Simulation summary

TiW3O8 (P63mc) by r2SCANh -> unit-cell volume 273.1 Å³, number of atoms in the cell 24
La2Y2BiSb (Imma) by HSE06 -> unit-cell volume (Z = 4) 764.0 Å³